Computed values

With DFT (r2SCAN), we obtain for the 121Sb Mössbauer effect in Sc₂Cs₂Sb₂O₇ (space group P3̄m1) an isomer shift at Sb nuclei (InSb standard) of -1.01 mm/s, a Sb quadrupole coupling constant of 14.52 mm/s, a Sb-site V_zz of -33.1 ×10²¹ V/m² and a Sb quadrupolar asymmetry parameter η_Q of 0.00.

With DFT (r2SCAN), we obtain for the 121Sb Mössbauer effect in Pd₆SiSb₂ (space group P6̄2m) an isomer shift at Sb nuclei (InSb standard) of 0.39 mm/s, a Sb quadrupole coupling constant of -5.24 mm/s, a Sb-site V_zz of 11.9 ×10²¹ V/m² and a Sb quadrupolar asymmetry parameter η_Q of 0.00.